Computed values

HSE gives Cs2KGaBr6 in Fm-3m, #225 a calculated lowest direct bandgap of 3.39 eV.
PBEsol with the coupling to phonons predicts that B19 AuCd has a Sommerfeld constant γ of 1.74 mJ/(mol K²).
r²SCAN predicts that AgHF3 in Pnma has an energy relative to competing phases of 29 meV/atom.
WC predicts that MgZnO2 in P4/mmm (+0.8% biaxial strain in the (110) plane) has a volume of 9.7 Å³ per atom.
r²SCAN+D4 predicts that a sheet of BiSbTe3 in P2/m (2 layers) (remark: doubtful: it includes the strain energy of another functional's geometry) has an energy of cleavage of 0.18 J m-2.
LDA predicts that W2MoS3Se3 in Cm, #8 has an orientationally averaged effective hole mass (harmonic average) of 0.723 m_0.
HSE gives Ge3SiI6 in P3m1, #156 a calculated lowest direct bandgap of 0.64 eV.
AFQMC on cohesion (against r²SCAN) predicts that K2NaCuH6 in I4/mmm has a cohesive energy correction ΔE_coh from AFQMC of -0.07 eV/atom.
r²SCANh predicts that La2TiH2O4 in Fmm2 has a heat of formation of -2.74 eV/atom.
r²SCAN gives Li2FeO3 in R-3c, #167 a largest atom-resolved magnetic moment of 3.13 μ_B, a magnetization of 0.00 T, an absolute spin polarisation at the Fermi level of 0.0 % and an energy advantage of parallel spin alignment over the best alternative arrangement of -24 meV per magnetic atom.
r²SCAN predicts that LiV2ReO9 in P-3m1, #164 has a volume of 16.0 Å³ per atom.
r²SCAN+rVV10 gives BaPb6Ti7O21 in P4mm, #99 a net magnetization of 0.00 μ_B/atom.